Computed values

| Formula | Symmetry | System | Functional | 50% quantile of the κL-weighted phonon frequency distribution [cm⁻¹] | 90% quantile of the κL-weighted phonon frequency distribution [cm⁻¹] |
|---|---|---|---|---|---|
| Ca2FeN2 | C2/m, #12 | at 600 kelvin | r2SCAN | 79 | 185 |